cobalt monoaluminide (CoAl) (space group P4/mmm) by PBEsol+DMFT -> γel 2.126 mJ/(mol K²)
Y2CoIr2Pd (space group C2/m) by PBEsol+DMFT (remark: not the ground state) -> γel 30.612 mJ/(mol K²)
CoAu5In2 (space group Pmm2) by PBEsol+DMFT -> γel 91.84 mJ/(mol K²)
YNi4P2 (space group P4_2/mnm) by PBEsol+DMFT -> γel 13.678 mJ/(mol K²)
Sc2Co2Al (space group Immm) by PBEsol+DMFT -> γel 11.220 mJ/(mol K²)
CoPt4Ni (space group P4/mmm), +0.75% uniaxial strain along [100] by PBEsol+DMFT -> γel 69.24 mJ/(mol K²)
Ti4Ta3CrN6 (space group C2/m) by PBEsol+DMFT -> γel 26.89 mJ/(mol K²)
Rh2In2Sn (space group P-3m1), -3% biaxial strain in the (0001) plane by PBEsol+DMFT -> γel 4.725 mJ/(mol K²)
TaPd2Al (space group P6_3/mmc) by PBEsol+DMFT -> γel 7.528 mJ/(mol K²)
Ti2GaN (space group R-3m), at 5 GPa by PBEsol+DMFT -> γel 4.696 mJ/(mol K²)
SrCuTeO6 (space group P-31c), +2.4% biaxial strain in the (0001) plane, other dimensions held by PBEsol+DMFT -> γel 12.708 mJ/(mol K²)
ZrTiSn (space group I4/mmm) by PBEsol+DMFT -> γel 10.410 mJ/(mol K²)